Computed values

r2SCAN meta-GGA predicts that the interface between Al3Mo and a-ZrO2 (remark: a learned potential made the glass; this method failed a lab check: effective work function on HfO₂) has an eWF of 3.738 eV.
r2SCAN+rVV10 gives YO2H2Cl in P2_1/m a mass density of 3.76 g/cm3, an energy above the convex hull of competing phases of -57 meV/atom and an E_coh of 5.03 eV/atom.
AM05 predicts that GaAgSeSO8 in C2/m (ordered C2/m structure with 100% unlike-atom pairs) (remark: doubtful: it includes the strain energy of another functional's geometry) has a ΔH_f of -0.84 eV/atom.
HSE06 hybrid DFT gives the (100) surface plane of germanium diselenide in Ibam (top layer Se, then Ge, from the bulk band edges) a VBM depth below vacuum of 6.33 eV.
r2SCAN+rVV10 gives Bi4Th3La in Cmmm a volume of 34.2 Å3/atom.
r2SCAN + SOC gives n-type carriers in AlLaTe2 in Pm (remark: The undoped crystal's own electrons and holes change the coefficient by 10 μV/K or more up to 10¹⁸ per cm³ at 600 K and up to 10¹⁹ at 900 K, and the second set's often at heavier doping and lower temperature too. Those values, of which some even have their sign reversed, hang on the gap, and on giving electrons and holes the same relaxation time. r2SCAN usually makes a gap too narrow. HSE06 gives these bands a gap of 0.56 eV) an absolute Seebeck coefficient S(T = 300 K) at doping level N = 1e+18 cm⁻³ of -459 μV K⁻¹, an absolute Seebeck coefficient S(T = 300 K) at doping level N = 1e+19 cm⁻³ of -266 μV K⁻¹, an absolute Seebeck coefficient S(T = 300 K) at doping level N = 1e+20 cm⁻³ of -108 μV K⁻¹ and an absolute Seebeck coefficient S(T = 300 K) at doping level N = 1e+21 cm⁻³ of -50 μV K⁻¹.
PBEsol + SOC gives B2 AuMg an ω_p of 8.6 eV, a Fermi-surface rms of the electron group velocity of 1.31 ×10⁶ m/s, a D(E_F) including both spins of 0.28 per eV per atom, an electron–phonon mass-enhancement parameter λ of 0.43, an electron–phonon transport coupling constant λ_tr of 0.48 and an energy below which phonons contribute 50% of the transport coupling constant λ_tr of 6.2 meV.
r2SCAN meta-GGA gives Tl3MgBa in I-4m2 a theoretical bandgap energy of 0.00 eV.
r2SCAN with HSE06 band edges predicts that indium-site iron (Fe_In) in InBi3O6 in R-3 (site 3a: 0 0 0) (remark: further charges may be stable) has a trap level E_t − E_v (+/2+) of 0.86 eV, a trap depth E_c − E_t (+/2+) of 2.52 eV, a trap level E_t − E_v (0/+) of 1.00 eV, a trap depth E_c − E_t (0/+) of 2.39 eV, a trap level E_t − E_v (-/0) of 2.51 eV and a trap depth E_c − E_t (-/0) of 0.88 eV.
r2SCAN meta-GGA gives MnCaO2 in R-3m a largest local moment of 4.25 μB, a magnetization of 0.00 T and a ferromagnetic stabilization energy relative to the lowest competing magnetic order of -20 meV per magnetic atom.
r2SCAN + SOC gives holes in InCdSbTe in R3m (remark: The undoped crystal's own electrons and holes change the coefficient by 10 μV/K or more up to 10¹⁸ per cm³ at 600 K and up to 10¹⁹ at 900 K, and the second set's often at heavier doping and lower temperature too. Those values, of which some even have their sign reversed, hang on the gap, and on giving electrons and holes the same relaxation time. r2SCAN usually makes a gap too narrow. HSE06 gives these bands a gap of 0.55 eV) a maximum power factor divided by relaxation time at 300 K with a Seebeck coefficient magnitude of at least 100 μV/K of 4.1 ×10¹⁰ W/(m K² s).
r2SCAN with HSE06 band edges predicts that zinc-site lithium (Li_Zn) in Sn2ZnO5 in Cmcm has a photoluminescence linewidth at 300 K for recombination of a conduction-band electron with the defect in charge state 0 of 0.57 eV.
r2SCAN meta-GGA predicts that Sc2LiNaF8 in Cmmm has a m_e* of 6.00 m_e.
r2SCAN meta-GGA predicts that PtHfSc in Pnma has an imaginary part of the dielectric constant due to interband transitions at 3 eV of 11 and an imaginary part of the dielectric constant due to interband transitions at 5 eV of 13.
r2SCAN meta-GGA predicts that fluorite-type praseodymium dihydride has a stiffness coefficient c11 of 108 GPa, a stiffness coefficient c12 of 53.2 GPa and a stiffness coefficient c44 of 57.5 GPa.
HISS gives AlZn2Mo in P4/mmm ([100], [001] shear strain component = +1.5%) a lowest ω_opt(Γ) (< 0 if imaginary) of 175.3 cm-1.